First-principles data

| Crystal | Space group | Theory | Superconducting critical temperature Tc (isotropic Migdal–Eliashberg, r2SCAN) [K] |
|---|---|---|---|
| Nb4SnTe | P4mm | isotropic Eliashberg theory in r2SCAN | 4.1 |
| BiRh6Sn5 | P-6 | isotropic Eliashberg theory in r2SCAN | 0.0 |